orthorhombic ordered InAs0.75P0.25 in Pmm2, Cu dopant on an In site | r2SCAN+rVV10, against HSE06's band edges | defect's acceptor level, above the valence-band top 0.17 eV | defect's deepest level, from the nearer band edge 0.17 eV
monoclinic V2Mo5 in C2/m | r2SCAN | phonon-limited resistivity at 300 K 6 μΩ cm
cubic LiCl(100)/tetragonal Ca4Sb2O(001) interface | r2SCAN+rVV10 with HSE06 band edges | valence offset (film less substrate) -4.41 eV | conduction offset (film less substrate) 2.12 eV
tetragonal Mg14NiMnO16 in P4/mmm, T = 300 K | r2SCAN+U | lattice thermal conductivity 27 W/(m K) | isotopically pure lattice thermal conductivity 29 W/(m K) | lattice thermal conductivity in 100 nm grains 12 W/(m K) | lattice thermal diffusivity 8.3 mm²/s | isochoric heat capacity 3.31 MJ/(m³ K) | heat capacity weighted anharmonic linewidth percent of frequency 0.87
monoclinic Cu3V2O8 in P2_1/c, T = 600 K | r2SCAN | frequency below which heat is carried in 100 nm grains (50%) 66 cm-1 | frequency below which heat is carried in 100 nm grains (90%) 250 cm-1
tetragonal Au2TiAl in P4/mmm | r2SCAN | plasma frequency 5.82 eV | rms Fermi velocity 6.80 ×10⁵ m/s | resistivity times mean free path 10.4 ×10⁻¹⁶ Ω m² | lowest plasma frequency 4.89 eV | highest plasma frequency 6.24 eV | resistivity times mean free path along best axis 9.51 ×10⁻¹⁶ Ω m²
tetragonal GeMoO5 in P4/n | r2SCAN+rVV10 | density 4.90 g/cm³ | energy above competing phases 65 meV/atom | cohesive energy 5.42 eV/atom
cubic Ba5Pd6Ge6 in Im-3m | r2SCAN | electrons per atom (filled shells, Ge 4p) 3.3 | band centre from the Fermi level (filled shells, Ge 4p) -2.97 eV
cuspidine-type Nd4Ga2O9 | r2SCAN | electron mass (at 9° from a) 0.49 m_e | electron mass (along b) 0.50 m_e | electron mass (at 9° from the normal to the ab plane) 0.51 m_e
triclinic C8H20O4P2Se5 in P-1 | r2SCAN+rVV10 | energy above hull 106 meV/atom | cohesive energy 3.98 eV/atom | density 2.26 g/cm³
orthorhombic Ni5Pt in Cmmm | r2SCAN | reflectance (450 nm) 66 % | reflectance (550 nm) 70 % | reflectance (633 nm) 71 % | reflectance (650 nm) 71 %
orthorhombic ordered Hf1.5Ti0.5Fe in Amm2 | PBEsol | volume 16 Å³/atom
tetragonal ordered Cd0.2Zn0.8Se in I-4m2, mobile holes (h⁺) | HSE06 with spin–orbit coupling | Seebeck coefficient at 600 K (doping 1e+18 per cm³) 593 μV/K | Seebeck coefficient at 600 K (doping 1e+19 per cm³) 396 μV/K | Seebeck coefficient at 600 K (doping 1e+20 per cm³) 209 μV/K | Seebeck coefficient at 600 K (doping 1e+21 per cm³) 75 μV/K
BaSrMgTeO6 in F-43m | r2SCAN | band edge's slope at 300 K (conduction edge at a fixed lattice) -0.40 meV/K | band edge's zero point shift (conduction edge at a fixed lattice) -216 meV | band edge's shift at 300 K (conduction edge at a fixed lattice) -282 meV
tetragonal CeThO4 in P4/mmm | HSE06 | calculated band gap 3.2 eV
rhombohedral RbCd4P2Bi in R-3m | PBEsol | lowest optical phonon at the zone centre (negative if imaginary) 25.46 cm⁻¹